DFT results

Ba₂ScZrS₆ in P2₁/c, monoclinic by r2SCAN+rVV10 → Sc quadrupolar coupling constant CQ (absolute value) 0.442 MHz, highest ν_NQR(Sc) 0.091 MHz, zz component of the Zr electric-field-gradient tensor in its principal axis system -0.23 ×10²¹ V/m², asymmetry parameter η of the Zr EFG tensor 0.29, Zr quadrupolar coupling constant CQ (absolute value) 0.985 MHz, highest ν_NQR(Zr) 0.291 MHz
Sr2MgAg3In4 in P-4m2 by DFT (r2SCAN) → Mg quadrupolar coupling constant CQ (absolute value) 3.06 MHz, highest ν_NQR(Mg) 0.919 MHz
CrMn2FeN in P4/mmm by DFT (r2SCAN) → Mn quadrupolar coupling constant CQ (absolute value) 45.3 MHz, highest ν_NQR(Mn) 13.5 MHz, zz component of the Fe electric-field-gradient tensor in its principal axis system -7.70 ×10²¹ V/m², asymmetry parameter η of the Fe EFG tensor 0.00, zz component of the N electric-field-gradient tensor in its principal axis system -2.01 ×10²¹ V/m², asymmetry parameter η of the N EFG tensor 0.00
ZnInGaSeS₃ in P1, triclinic by DFT (r2SCAN) → In quadrupolar coupling constant CQ (absolute value) 29.4 MHz, highest ν_NQR(In) 4.60 MHz, zz component of the Ga electric-field-gradient tensor in its principal axis system 0.79 ×10²¹ V/m², asymmetry parameter η of the Ga EFG tensor 0.25, Ga quadrupolar coupling constant CQ (absolute value) 3.26 MHz, highest ν_NQR(Ga) 1.65 MHz
ThAsTe in P4/nmm, tetragonal by r2SCAN+rVV10 → As quadrupolar coupling constant CQ (absolute value) 147 MHz, highest ν_NQR(As) 73.3 MHz, zz component of the Te electric-field-gradient tensor in its principal axis system -6.69 ×10²¹ V/m², asymmetry parameter η of the Te EFG tensor 0.00
ScNi₅Al₂ in I4/mmm, tetragonal by DFT (r2SCAN) → Al quadrupolar coupling constant CQ (absolute value) 1.25 MHz, highest ν_NQR(Al) 0.374 MHz
CsRb₂I₂Br in I4/mmm, tetragonal by r2SCAN+rVV10 → Rb quadrupolar coupling constant CQ (absolute value) 0.481 MHz, highest ν_NQR(Rb) 0.240 MHz, zz component of the I electric-field-gradient tensor in its principal axis system -1.04 ×10²¹ V/m², asymmetry parameter η of the I EFG tensor 0.00, I quadrupolar coupling constant CQ (absolute value) 17.4 MHz, highest ν_NQR(I) 5.21 MHz
TiTaNiPt in P4mm, tetragonal by DFT (r2SCAN) → Ta quadrupolar coupling constant CQ (absolute value) 600 MHz, highest ν_NQR(Ta) 129 MHz, zz component of the Ni electric-field-gradient tensor in its principal axis system -4.04 ×10²¹ V/m², asymmetry parameter η of the Ni EFG tensor 0.00, Ni quadrupolar coupling constant CQ (absolute value) 15.8 MHz, highest ν_NQR(Ni) 7.91 MHz
Sr₂Ag₃Zn₄In in P-4m2, tetragonal by DFT (r2SCAN) → In quadrupolar coupling constant CQ (absolute value) 114 MHz, highest ν_NQR(In) 19.0 MHz
Pt₈Ga₂As in P4/mmm, tetragonal by DFT (r2SCAN) → As quadrupolar coupling constant CQ (absolute value) 14.1 MHz, highest ν_NQR(As) 7.04 MHz
Mg₂ZrSn in P4/mmm, tetragonal by DFT (r2SCAN) → Zr quadrupolar coupling constant CQ (absolute value) 10.2 MHz, highest ν_NQR(Zr) 3.06 MHz, zz component of the Sn electric-field-gradient tensor in its principal axis system 14.5 ×10²¹ V/m², asymmetry parameter η of the Sn EFG tensor 0.01
Cs₂MnS₂ in Ibam, orthorhombic by r2SCAN+rVV10 → Mn quadrupolar coupling constant CQ (absolute value) 17.6 MHz, highest ν_NQR(Mn) 5.27 MHz, zz component of the S electric-field-gradient tensor in its principal axis system -2.38 ×10²¹ V/m², asymmetry parameter η of the S EFG tensor 0.02, S quadrupolar coupling constant CQ (absolute value) 4.00 MHz, highest ν_NQR(S) 2.00 MHz
KCoAu₃(CN)₆ in P312, trigonal by DFT (r2SCAN) → Co quadrupolar coupling constant CQ (absolute value) 116 MHz, highest ν_NQR(Co) 24.8 MHz, asymmetry parameter η of the C EFG tensor 0.05, zz component of the N electric-field-gradient tensor in its principal axis system -6.30 ×10²¹ V/m², asymmetry parameter η of the N EFG tensor 0.05
C₁₅H₁₆Br₂Cl₂O₄V in P2/c, monoclinic by r2SCAN+rVV10 → Br quadrupolar coupling constant CQ (absolute value) 263 MHz, highest ν_NQR(Br) 133 MHz, zz component of the Cl electric-field-gradient tensor in its principal axis system 36.2 ×10²¹ V/m², asymmetry parameter η of the Cl EFG tensor 0.08, Cl quadrupolar coupling constant CQ (absolute value) 71.5 MHz, highest ν_NQR(Cl) 35.8 MHz
CsNiHfS₃ in P-1, triclinic by DFT (r2SCAN) → Ni quadrupolar coupling constant CQ (absolute value) 27.9 MHz, highest ν_NQR(Ni) 14.0 MHz, zz component of the Hf electric-field-gradient tensor in its principal axis system -5.73 ×10²¹ V/m², asymmetry parameter η of the Hf EFG tensor 0.82, Hf quadrupolar coupling constant CQ (absolute value) 467 MHz, highest ν_NQR(Hf) 92.8 MHz
LaPd₄In₆ in I-42m, tetragonal by DFT (r2SCAN) → Pd quadrupolar coupling constant CQ (absolute value) 65.2 MHz, highest ν_NQR(Pd) 18.3 MHz
K₂Na₂NbW₃O₁₂ in Pmm2, orthorhombic by r2SCAN+U → Na quadrupolar coupling constant CQ (absolute value) 0.177 MHz, highest ν_NQR(Na) 0.097 MHz, zz component of the Nb electric-field-gradient tensor in its principal axis system -5.30 ×10²¹ V/m², asymmetry parameter η of the Nb EFG tensor 0.06, Nb quadrupolar coupling constant CQ (absolute value) 41.0 MHz, highest ν_NQR(Nb) 6.83 MHz
Hf2VCr3 in R-3m by DFT (r2SCAN) → V quadrupolar coupling constant CQ (absolute value) 1.77 MHz, highest ν_NQR(V) 0.379 MHz, zz component of the Cr electric-field-gradient tensor in its principal axis system 1.09 ×10²¹ V/m², asymmetry parameter η of the Cr EFG tensor 0.68, Cr quadrupolar coupling constant CQ (absolute value) 3.97 MHz, highest ν_NQR(Cr) 2.13 MHz
V2MoMn3B4 in Amm2 by DFT (r2SCAN) → Mo quadrupolar coupling constant CQ (absolute value) 1.32 MHz, highest ν_NQR(Mo) 0.370 MHz
GdBiBr₆ in C2, monoclinic by r2SCAN+rVV10 → Bi quadrupolar coupling constant CQ (absolute value) 1.83 MHz, highest ν_NQR(Bi) 0.287 MHz
BaInAmO4 in P21/c by DFT (r2SCAN) → In quadrupolar coupling constant CQ (absolute value) 79.8 MHz, highest ν_NQR(In) 12.5 MHz
LaBO3 in Ama2 by DFT (r2SCAN) → B quadrupolar coupling constant CQ (absolute value) 2.62 MHz, highest ν_NQR(B) 1.31 MHz
ScZnInSn in Pmmm, orthorhombic by DFT (r2SCAN) → Zn quadrupolar coupling constant CQ (absolute value) 7.27 MHz, highest ν_NQR(Zn) 2.01 MHz, zz component of the In electric-field-gradient tensor in its principal axis system 9.82 ×10²¹ V/m², asymmetry parameter η of the In EFG tensor 0.61, In quadrupolar coupling constant CQ (absolute value) 183 MHz, highest ν_NQR(In) 29.6 MHz
Ca₃Cr₂Si₃O₁₂ in Ia-3d, cubic by r2SCAN+U → O quadrupolar coupling constant CQ (absolute value) 4.24 MHz, highest ν_NQR(O) 1.21 MHz